Calculated properties

1. Pb3ZnTaNbO9 (P3m1): HSE06 volume of the conventional unit cell (Z = 1) 202.5 Å³, volume per atom 13.50 Å³